Computed values

According to a learned potential, a-Si0.77Al0.23O1.54N0.23 has a mass density of 2.446 g/cm³, a number density of atoms of 73.259 atoms/nm³ and an average coordination number of the cations of 4.025.
At the a learned potential level, a-(Y2O3)0.305(SiO2)0.582(Al2O3)0.113 shows a mass density of 3.732 g/cm³, a number density of atoms of 74.737 atoms/nm³ and an average coordination number of the cations of 5.190.
At the r²SCAN level, MgZrNi4 (space group F-43m) shows a ρ of 7.39 g/cm³, a formation energy ΔE_cp relative to the most competing phases of -36 meV atom⁻¹, an E_coh of 4.72 eV/atom and a N(E_F) of 0.49 per eV per atom.
According to r²SCAN, K4Nb3O10 (space group I4/mmm, No. 139) has a ρ of 4.14 g/cm³, a formation energy ΔE_cp relative to the most competing phases of 42 meV atom⁻¹, an E_coh of 5.57 eV/atom and a N(E_F) of 0.15 per eV per atom.
At the r²SCAN+U level, Fe6GaIn3MnO18Ti (space group P3, No. 143) shows a ρ of 5.82 g/cm³ and a formation energy ΔE_cp relative to the most competing phases of 47 meV atom⁻¹.
At the r²SCAN level, natrite (disodium carbonate) shows a ρ of 2.61 g/cm³. In the lab, it shows a density of 2.54 g/cm³ (natrite).
At the r²SCAN+rVV10 level, a-(B2O3)0.406(CaO)0.551(Al2O3)0.043 (remark: a learned potential made the glass) shows a mass density of 2.720 g/cm³, an E of 70.067 GPa, an average coordination number of the cations of 4.655, an average nearest-neighbor bond length of 1.982 angstrom and a ΔE_f of -2.948 eV/atom.
At the r²SCAN+rVV10 level, a-(SiO2)0.66(GeO2)0.34 (remark: a learned potential made the glass) shows a mass density of 2.751 g/cm³, an E of 60.867 GPa, an average coordination number of the cations of 4.005, an average nearest-neighbor bond length of 1.664 angstrom and a ΔE_f of -2.535 eV/atom.
At the r²SCAN level, Ga3Y (space group Pm-3m, No. 221) shows a ρ of 6.45 g/cm³, a formation energy ΔE_cp relative to the most competing phases of 53 meV atom⁻¹, an E_coh of 3.70 eV/atom and a N(E_F) of 0.43 per eV per atom.
At the r²SCAN+rVV10 level, O8Rb2W (space group P21/c, No. 14) shows a ρ of 4.71 g/cm³, a formation energy ΔE_cp relative to the most competing phases of 259 meV atom⁻¹ and an E_coh of 4.27 eV/atom.
According to r²SCAN, BaBiLuO6Sr (space group P21, No. 4) has a ρ of 7.79 g/cm³, a formation energy ΔE_cp relative to the most competing phases of 12 meV atom⁻¹ and an E_coh of 5.41 eV/atom.
At the HSE level, F5MoNa2 (space group P4/mmm, No. 123) (remark: not the ground state) shows a ρ of 2.827 g/cm³, an average nearest-neighbor distance ⟨d_NN⟩ of 2.234 angstrom, an a of 5.888 angstrom, a lattice constant c of 4.015 angstrom and a Na-site bond length averaged over the 10 nearest neighbours of 2.903 angstrom.
At the r²SCAN level, HfW2GaC2 (space group P63/mmc) shows a ρ of 13.81 g/cm³, a formation energy ΔE_cp relative to the most competing phases of 92 meV atom⁻¹, an E_coh of 7.08 eV/atom and a N(E_F) of 0.52 per eV per atom.
According to r²SCAN, LuMoNa2O8P (space group Ibca, No. 73) has a ρ of 4.35 g/cm³.
According to r²SCAN+rVV10, AuIn8Rb3 (space group I-4m2, No. 119) has a ρ of 5.87 g/cm³, a formation energy ΔE_cp relative to the most competing phases of 17 meV atom⁻¹, an E_coh of 2.54 eV/atom and a N(E_F) of 0.23 per eV per atom.
At the r²SCAN+rVV10 level, trifluorosulfonium tetrafluoroborate ((SF3)(BF4)) (space group P213, No. 198) shows a ρ of 2.44 g/cm³, a formation energy ΔE_cp relative to the most competing phases of 19 meV atom⁻¹ and an E_coh of 4.06 eV/atom.
According to r²SCAN, Bi4Ge5IrO18 (space group Pm, No. 6) has a ρ of 6.68 g/cm³, a formation energy ΔE_cp relative to the most competing phases of 130 meV atom⁻¹ and an E_coh of 4.55 eV/atom.
At the r²SCAN+rVV10 level, a-Al0.65Si0.35O0.786N0.593 (remark: a learned potential made the glass) shows a mass density of 3.047 g/cm³, an E of 181.642 GPa, an average coordination number of the cations of 4.269, an average nearest-neighbor bond length of 1.802 angstrom and a ΔE_f of -2.245 eV/atom.
According to r²SCAN+rVV10, Hf2MoO7 (space group P-1, No. 2) has a ρ of 7.70 g/cm³, a formation energy ΔE_cp relative to the most competing phases of 43 meV atom⁻¹ and an E_coh of 7.05 eV/atom.
At the GGA-PBEsol level, Al4CoFe3Mn4 (space group I4mm, No. 107) shows a ρ of 6.742 g/cm³, an average nearest-neighbor distance ⟨d_NN⟩ of 2.393 angstrom, an a of 3.944 angstrom, a lattice constant c of 17.55 angstrom, a mean nearest-neighbour (NN) distance of iron for a coordination number of 8 of 2.432 angstrom and a mean nearest-neighbour (NN) distance of cobalt for a coordination number of 8 of 2.424 angstrom.
At the r²SCAN level, B2Fe6Ga (space group Immm, No. 71) shows a ρ of 7.58 g/cm³.
At the r²SCAN level, Mg3Se4Zn (space group Pmn21, No. 31) shows a ρ of 3.71 g/cm³, a formation energy ΔE_cp relative to the most competing phases of 10 meV atom⁻¹ and an E_coh of 3.40 eV/atom.
According to r²SCAN, Bi5GeS4 (space group I4/m, No. 87) has a ρ of 7.773 g/cm³, an average nearest-neighbor distance ⟨d_NN⟩ of 2.740 angstrom, an a of 9.603 angstrom, a lattice constant c of 5.772 angstrom and a Bi-site bond length averaged over the 6 nearest neighbours of 3.006 angstrom.
At the r²SCAN level, Rh2O3(II)-type aluminum(III) oxide shows a ρ of 4.07 g/cm³, a formation energy ΔE_cp relative to the most competing phases of 101 meV atom⁻¹ and an E_coh of 6.35 eV/atom. Experiment gives Al2O3 (phase not stated) a density of 3.97 g/cm³ (fibre) and a cohesive energy of 3077 kJ/mol, or 6.378 eV per atom (atomization enthalpy at 298 K, from tabulated formation and atomization enthalpies, thermochemical cycle).
At the r²SCAN+U level, CCl14Ti6 (space group Cmce, No. 64) shows a ρ of 2.78 g/cm³ and a formation energy ΔE_cp relative to the most competing phases of 69 meV atom⁻¹.
At the r²SCAN level, silver metasilicate (Ag2SiO3) (space group P212121, No. 19) shows a ρ of 6.04 g/cm³, a formation energy ΔE_cp relative to the most competing phases of 32 meV atom⁻¹ and an E_coh of 4.71 eV/atom. Experiment gives Ag2SiO3 (orthorhombic, P212121) a density of 6070 kg/m³.
At the r²SCAN level, Cs2Pt3Se4 (space group Fmmm, No. 69) shows a ρ of 7.19 g/cm³, a formation energy ΔE_cp relative to the most competing phases of -18 meV atom⁻¹ and an E_coh of 4.01 eV/atom.
According to rev-vdW-DF2, As3Cl7 (space group P-1, No. 2) has a ρ of 2.53 g/cm³ and a formation energy ΔE_cp relative to the most competing phases of 77 meV atom⁻¹.
At the r²SCAN+U level, Mn5O8 (space group C2/m) shows a ρ of 4.89 g/cm³ and a formation energy ΔE_cp relative to the most competing phases of 0 meV atom⁻¹. Experiment gives it a density of 4.85 g/cm³ (monoclinic, 293 K).
At the r²SCAN level, diopside-type CaGe2MgO6 shows a ρ of 4.28 g/cm³, a formation energy ΔE_cp relative to the most competing phases of -18 meV atom⁻¹ and an E_coh of 5.32 eV/atom.
At the r²SCAN level, Ge4Ni15Rh (space group P4/mmm, No. 123) shows a ρ of 9.49 g/cm³, a formation energy ΔE_cp relative to the most competing phases of 38 meV atom⁻¹, an E_coh of 4.71 eV/atom and a N(E_F) of 0.68 per eV per atom.
At the r²SCAN+D4 level, Sb4Te (space group R-3m) shows a ρ of 6.55 g/cm³, a formation energy ΔE_cp relative to the most competing phases of 24 meV atom⁻¹ and a N(E_F) of 0.40 per eV per atom.